Calculated properties

crystal; functional; valence band step from KTaO₃ to KNbO₃ [eV]; calculated energy gap of KNbO₃ [eV]; calculated energy gap of KTaO₃ [eV]
KNbO₃–KTaO₃ heterointerface (substrate: KNbO₃(001)); a dielectric-dependent hybrid + spin-orbit coupling; 0.205; 2.889; 3.755